DFT results

Sn2Cu5ZnCa4 (Amm2, No. 38)
functional: r2SCAN meta-GGA
cell volume V: 465.3 Å³
number of formula units Z: 2
volume per atom: 19.39 Å³

Ti2LaKO6 (P4/mmm, No. 123)
functional: MACE-MPA-0 (machine-learned potential)
volume of the conventional unit cell: 122.0 Å³
number of formula units Z: 1

NbLaBa2O6 (Amm2, No. 38)
functional: MACE-MPA-0 (machine-learned potential)
volume of the unit cell (20 atoms): 367.6 Å³

InSbS4 (P2/m, No. 10)
functional: r2SCAN meta-GGA
conventional cell volume: 146.3 Å³
number of atoms in the cell: 6
volume per atom: 24.38 Å³